r2SCAN meta-GGA run on SrRuZnH6 (R3m, rhombohedral), at the lattice parameters of SrRuCdH6 finished: lowest ω_opt(Γ) (< 0 if imaginary) = -61.17 1/cm
r2SCAN and HSE06 run on SrCaCuO3 (Imm2, orthorhombic) (remark: signs depend on the cell's orientation) finished: piezoelectric polarisation per unit strain, e15 = -0.23 C m⁻², piezoelectric polarisation per unit strain, e24 = 0.39 C m⁻², piezoelectric polarisation per unit strain, e31 = 0.14 C m⁻², piezoelectric polarisation per unit strain, e32 = -0.21 C m⁻², piezoelectric polarisation per unit strain, e33 = -0.30 C m⁻²
Boltzmann equation in the hybrid HSE06 run on CoAs2O6 (P-31m) finished: proportion of lattice thermal conductivity due to interband phonon tunnelling at 300 K (Boltzmann transport, HSE06) = 1.00 %, mean phonon Γ/ω (HSE06, 300 K) = 0.9 %
r2SCAN meta-GGA run on Sr2Pd2Ga3 (C2/m) finished: lightness in the CIE L*a*b* color space = 77, a* coordinate in CIELAB color space = 2, CIE 1976 b* coordinate = 3, C*_ab = 3
r2SCAN meta-GGA run on LiMo2SbO8 (C2/c, monoclinic) finished: bulk-to-shear modulus ratio = 1.48, longitudinal wave speed c_L = 4.95 km s⁻¹, shear sound velocity = 2.95 km s⁻¹, average sound velocity = 3.27 km s⁻¹, Debye temperature = 422 K, glass limit of κ_lat = 1.1 W/mK
r2SCAN+rVV10 shifted to the HSE06 gap run on RbAgTe (Pmma) finished: calculated absorption onset relative to the band gap = 0.65 eV, direct absorption onset at α = 10 μm⁻¹ = 2.76 eV, α_direct at λ = 589 nm = 0.017 per μm, limiting efficiency of a 0.5-micrometre-thick solar cell based on the direct absorption spectrum = 8.4 %
r2SCAN meta-GGA run on LaPd2Sn2 (P21/m, monoclinic) finished: spectral extent of optical hyperbolicity = 0.00 eV, mean imaginary dielectric constant ε₂ due to interband transitions at wavelengths of 800 to 2500 nm = 29
r2SCAN meta-GGA run on LaPdCuSi2 (I-4m2, tetragonal) finished: occupation n_3d per Cu atom = 9.7, Cu 3d-band center vs. E_F (occupied states) = -3.35 eV, occupation n_3p per Si atom = 3.0, Si 3p-band center vs. E_F (occupied states) = -3.20 eV
r2SCAN and HSE06 run on PdTiF6 (R-3, rhombohedral) finished: ε_s = 7
r2SCAN meta-GGA run on D022 TaNi3 (I4/mmm) finished: resistivity at 300 K with current parallel to a = 8.9 micro-ohm cm, ρ_c(300 K) = 12 micro-ohm cm
DFT (PBEsol) run on Ta3WMo4Ru4Pt4 (Immm, orthorhombic) finished: V/N = 15 Å³/atom
MACE-MPA-0 (machine-learned potential) run on TaMoVCrC2 (P4mm, tetragonal) finished: lowest ω_opt(Γ) (< 0 if imaginary) = 121.1 1/cm